Simulation summary

[r²SCAN] HfTiNbC3 (Imm2): ρ = 8.70 g cm⁻³, energy relative to the most stable decomposition products = 25 meV atom⁻¹, cohesive energy per atom = 7.62 eV per atom, electronic density of states at the Fermi level N(E_F) = 0.28 per eV per atom
[r²SCAN] Mo5RuIrAl (Pmm2): lattice parameter a = 4.908 Å, cell parameter along the b axis = 4.932 Å, lattice parameter c = 4.958 Å
[r²SCAN] PtAl2 on GaP(001): areal energy density of the interface = 1.15 J/m2
[r²SCAN] Sc2Ir5ZnB2 (P4/mbm): scandium electric field gradient (V_zz) = -1.30 ×10²¹ V/m², η of the EFG at Sc = 0.30, abs(C_Q) for Sc = 6.91 MHz, highest nuclear quadrupole resonance frequency of scandium = 1.47 MHz, zinc electric field gradient (V_zz) = 1.96 ×10²¹ V/m², η of the EFG at Zn = 0.00
[r²SCAN] MgGeO2 (Pca21), no spin: ΔE_f = -2.1 eV per atom
[r²SCAN] Mg3Ni2Ga (Fd-3m) (remark: metallic, and in good metals electrons carry most of the heat): Wiedemann–Franz electronic thermal conductivity at 300 K = 64 W/(m·K), K/μ = 1.56, longitudinal sound velocity v_L = 5.90 km/s, transverse sound velocity = 3.47 km/s, average speed of sound = 3.84 km/s, Debye temperature = 459 K, minimum lattice thermal conductivity = 1.1 W/(m·K)
[r2SCAN+rVV10] CsPrZnS3 (Cmcm) (remark: 4f moments left out): net magnetic moment μ = 0.0 μB per atom
[r2SCAN+rVV10] hexagonal silicon nitride (0001) covered by ThCu2P2(0001): interface separation energy = 1.85 J/m2, shortest nearest-neighbor distance across the interface = 1.97 Å, interface dipole = -1.26 eV
[r²SCAN] Li3Zr4F19 (P-1): ΔE_f = -3.8 eV per atom
[r²SCAN] Fe2CoPt3 (Cmmm): calculated VBM–CBM gap = 0.0 eV
[r²SCAN] Y4Ga2Sn5 (P2/m): ΔE_f = -0.7 eV per atom
[r²SCAN] NiCr5S8 (P2/m): elastic constant C11 = 156 GPa, elastic constant C12 = 49.9 GPa, elastic constant C13 = 46.6 GPa, elastic constant C22 = 172 GPa, elastic constant C23 = 46.3 GPa, elastic constant C33 = 133 GPa
[r2SCAN+U shifted to the HSE06 gap] zinc manganite (Cm): calculated offset of the absorption onset above the band gap = 0.32 eV, direct-transition absorption onset at α = 10 × 10⁴ cm⁻¹ = 3.03 eV, α at 589 nm (direct transitions only) = 0.00 per μm, theoretical maximum power conversion efficiency of a 0.5 μm thick solar cell from direct absorption = 13.1 %
[SevenNet-0+D3(BJ) (machine-learned potential)] HoSCl (Pmmn), +0.75% uniaxial strain along [001]: V/N = 26 Å³/atom
[r2SCAN+U] NiW3(PO4)6 (P1): valence-band effective DOS at 300 K = 5e+20 cm^-3, energy separation to the next valence band of the same spin = 0.27 eV, separation of the valence-band edges of the two spin channels = 1.12 eV
[r2SCAN+U] BaSrFeO4 (Cmcm): shear modulus = 57.7 GPa, elastic modulus = 147 GPa, Poisson coefficient = 0.28, ρ = 5.78 g cm⁻³, bulk modulus (K) = 111 GPa, universal anisotropic index = 0.20
[r2SCAN+rVV10] AlSnAsO4 (Pmc21): calculated minimum vertical gap between the valence and conduction bands = 2.12 eV
[HSE06] MgGa6Al (P4/mmm): lowest zone-centre optic mode frequency (negative when imaginary) = 35.38 1/cm
[HSE06] Sr3AgFe2O8 (Pmm2): calculated VBM–CBM gap = 0.0 eV
[r2SCAN+rVV10 with HSE06 band edges] bismuth diselenide (10-1)/ThCu2P2(0001) heterojunction: VBO (BiSe2 relative to ThCu2P2) = -0.687 eV, CBO (BiSe2 relative to ThCu2P2) = -0.0922 eV
[r²SCAN] molybdenum tetraphosphide (C2/c) (remark: metallic, and in good metals electrons carry most of the heat): K/μ = 1.36, longitudinal sound velocity v_L = 7.95 km/s, transverse sound velocity = 4.84 km/s, average speed of sound = 5.35 km/s, Debye temperature = 628 K, minimum lattice thermal conductivity = 1.5 W/(m·K)
[r²SCAN] BaNi2Si (Pmmn): plasma energy ħω_p = 3.6 eV, ⟨v_F²⟩^(1/2) = 0.50 ×10⁶ m/s, density of states at the Fermi level for both spins = 0.40 per eV per atom, λ_ep = 0.23, electron-phonon coupling parameter for transport = 0.22, energy below which phonons contribute 50% of the transport coupling constant λ_tr = 16 meV
[r²SCAN] Sc2SiO4(CO3) (P-1) (remark: without LO-TO splitting): highest Γ-point phonon frequency = 1497 1/cm
[r²SCAN] ScNi2Sb (P6_3/mmc), (10-10) facet, 3.6 Å film: WF = 3.4 eV
[r²SCAN] YCo4Sn12 (Im-3): absolute local spin moment on Co including SOC = 0.70 μ_B
[r²SCAN] Al6P3As2Sb (Cm), neutral As vacancy (site 1 of 2), 36-atom cell: average outward relaxation of the first-neighbor shell around the defect = -0.177 Å, greatest distance moved by any host atom = 0.773 Å
[r2SCAN+rVV10] molybdenum trioxide (100) covered by sodium antimonide (0001): interface separation energy = 0.997 J/m2, shortest nearest-neighbor distance across the interface = 2.30 Å, interface dipole = -3.63 eV
[r²SCAN] La2NiIr3Ge4 (P-4m2): absolute local spin moment on Ni including SOC = 0.45 μ_B
[r2SCAN+rVV10] CsHgCl2 (I4/mmm): abs(C_Q) for Cl = 24.4 MHz, highest nuclear quadrupole resonance frequency of chlorine = 12.2 MHz
[r2SCAN+rVV10] lanthanum scandate (001) covered by barium magnesium fluoride (010): interface separation energy = 0.988 J/m2, shortest nearest-neighbor distance across the interface = 2.52 Å, interface dipole = -0.0430 eV
[r2SCAN+rVV10] DyHoNBr3 (C2/m): nitrogen electric field gradient (V_zz) = 1.93 ×10²¹ V/m², η of the EFG at N = 0.25, abs(C_Q) for N = 0.954 MHz, highest nuclear quadrupole resonance frequency of nitrogen = 0.776 MHz
[r2SCAN+rVV10] P63mc CdBr2(0001) [4H polytype] on R-3m KHoS2(0001): interface separation energy = 0.221 J/m2, shortest nearest-neighbor distance across the interface = 3.46 Å, interface dipole = 1.88 eV